When MnVO$_{3}$ (space group Cc, monoclinic) is calculated with r2SCAN+U, the largest atomic moment is 4.06 μB, the magnetisation is 0.00 T and the lead of parallel spins over the best other order is -8 meV per magnetic atom.

We ran r2SCAN+U+rVV10 on BiNi2TiO6 (space group R-3) (remark: the magnetic order is undecided) and found that its largest atomic moment is 1.70 μB, its magnetisation is 0.00 T and its lead of parallel spins over the best other order is -14 meV per magnetic atom.

When Ag$_{4}$RuO$_{5}$ (space group P$\bar{1}$, triclinic) is calculated with DFT-HSE06 (remark: the magnetic order is undecided), the largest atomic moment is 1.43 μB and the magnetisation is 0.00 T.

When CaMn2O4 (space group Pbcn) is calculated with r2SCAN+U, the largest atomic moment is 3.26 μB, the magnetisation is 0.00 T and the lead of parallel spins over the best other order is -67 meV per magnetic atom. Experiment gives CaMn2O4 (orthorhombic, Pbcm) an ordered moment of 3.6 μB (for Mn, 4.2 K).

We ran DFT-r2SCAN on ScMn$_{6}$AlGe$_{5}$ (space group P$\bar{6}$m2, hexagonal) and found that its largest atomic moment is 3.05 μB, its magnetisation is 0.00 T, its size of the spin polarisation at Fermi level is 0.00 % and its lead of parallel spins over the best other order is -8.3 meV per magnetic atom.

When Cs$_{3}$CoFe$_{3}$O$_{8}$ (space group P1, triclinic) is calculated with DFT-HSE06, the largest atomic moment is 3.86 μB and the magnetisation is 0.79 T.

We ran r2SCAN+rVV10 on K$_{3}$GdI$_{6}$ (space group C2, monoclinic) (remark: the magnetic order is undecided) and found that its largest atomic moment is 7.01 μB, its magnetisation is 0.18 T and its lead of parallel spins over the best other order is 0.0 meV per magnetic atom.

When Ti$_{5}$Nb$_{2}$O$_{14}$ (space group Cmm2, orthorhombic) is calculated with r2SCAN+U, the largest atomic moment is 0.64 μB.

When Mn$_{2}$TiAl (space group Fm$\bar{3}$m, cubic) is calculated with DFT-r2SCAN, the largest atomic moment is 2.39 μB, the magnetisation is 0.71 T and the size of the spin polarisation at Fermi level is 18 %.

When barium monoferrite (space group Cmc2$_{1}$, orthorhombic) is calculated with r2SCAN+U, the largest atomic moment is 3.67 μB, the magnetisation is 0.00 T and the lead of parallel spins over the best other order is -313 meV per magnetic atom. Experimentally, it has an ordered moment of 4.58 μB (for Fe).

When Nb$_{2}$VN$_{3}$ (space group P$\bar{3}$m1, trigonal) is calculated with DFT-r2SCAN, the largest atomic moment is 1.30 μB, the magnetisation is 0.00 T and the size of the spin polarisation at Fermi level is 0.00 %.

When Cr$_{5}$C$_{2}$Se (space group Cmmm, orthorhombic) is calculated with DFT-r2SCAN, the largest atomic moment is 3.63 μB, the magnetisation is 0.12 T and the size of the spin polarisation at Fermi level is 40 %.